Formula & Symmetry & Case & Method & Remark & ΔH$_f$ (E$_F$ = E$_{VBM}$ + E$_g$/2) [eV] \\
\hline
orthorhombic Cu$_2$MgSiSe$_2$S$_2$ & #42 & v$_{\mathrm{Cu}}$, under the most favorable growth conditions for the defect & r2SCAN with HSE06 band edges & - & 0.08 \\
tetragonal In$_2$S$_3$ & - & In$_{\mathrm{i}}$, under the most favorable growth conditions for the defect & r2SCAN with HSE06 band edges & further charges may be stable & -1.94 \\
kyawthuite (BiSbO$_4$) & - & Cl$_{\mathrm{O}}$, Wyckoff position 8f (0.19, 0.46, 0.68), at the chemical potential limit most favorable to the defect & r2SCAN with HSE06 band edges & - & 1.80 \\
rhombohedral Ba$_2$SeS & #166 & Ba$_{\mathrm{i}}$, under the most favorable growth conditions for the defect & r2SCAN+rVV10 with HSE06 band edges & further charges may be stable & 1.26 \\
orthorhombic Cu$_2$MoO$_4$ (copper molybdenum oxide) & #70 & N$_{\mathrm{O}}$, under the most favorable growth conditions for the defect & r2SCAN with HSE06 band edges & - & 2.32 \\
Ga3Al2P3S3 & Pmm2 & P on S's site, site 2h at 0.5 0.34 0.73, in the growth that favours it most & r2SCAN with HSE06 band edges & further charges may be stable & 0.70 \\
monoclinic Al$_4$SiO$_8$ & #12 & Al$_{\mathrm{Si}}$, under the most favorable growth conditions for the defect & r2SCAN with HSE06 band edges & further charges may be stable & -1.18 \\
tetragonal Ga$_2$SiS & #122 & v$_{\mathrm{S}}$, under the most favorable growth conditions for the defect & r2SCAN with HSE06 band edges & further charges may be stable & 1.85 \\